Calculated properties

Compound, Symmetry, System, experiment, Method, Result
LaRuSi3, #107, -, -, "PBEsol, quasi-harmonic to first order, at constant pressure, with the electrons' part, if any", heat capacity at constant pressure at 300 K by PBEsol 114.5 J/(mol K)
antifluorite Na2S, -, -, heat capacity 79 J/(mol K) (298 K), "r2SCAN, quasi-harmonic to first order, at constant pressure", heat capacity at constant pressure at 300 K by r2SCAN 72.6 J/(mol K)
KAgTe, #62, temperature: 600, -, "PET-OMAD, anharmonic (SCPH), on a structure that the potential relaxed and DFT didn't", vibrational entropy at 600 K by SCPH in a learned potential 192.9 J/(mol K); temperature from which it is stable by SCPH in a learned potential 0.0 K
ZrGeSb, #129, -, -, "PET-OMAD, quasi-harmonic to first order, at constant pressure (on a structure that the potential relaxed and DFT didn't)", heat capacity at constant pressure at 300 K by a learned potential 72.6 J/(mol K)